First-principles data

compound; space group; theory; result
MgMoNi14; P4/mmm; r2SCAN; unit cell volume (16 atoms) 177.0 Å³
CaFH; P42/mmc; r²SCAN+rVV10; "unit cell volume 78.84 Å³; number of atoms in the cell 6; volume per atom 13.14 Å³"